Calculated properties

Calculations on SnSiGe2 in P3m1 with GFN1-xTB (tight binding) yield a volume of the unit cell of 102.2 Å³, a number of formula units Z of 1 and a volume per atom of 25.55 Å³.
Calculations on chalcopyrite CuAlSe₂ in I4̄2d with PBE yield a unit cell volume of 357.0 Å³ and a number of atoms in the cell of 16.